Calculated properties

crystal & symmetry & functional & remark & total spin moment [μB per formula unit] \\
\hline
PbCO3 & R-3c & r2SCAN meta-GGA & - & 0.00 \\
NdTb & #194 & r2SCAN meta-GGA & 4f moments left out; the magnetic order is undecided & 0.00 \\
ScHfPt$_6$ & #123 & r2SCAN meta-GGA & - & 0.00 \\
K$_2$NbO$_3$(OH) & #8 & DFT (PBEsol) & - & 0.00 \\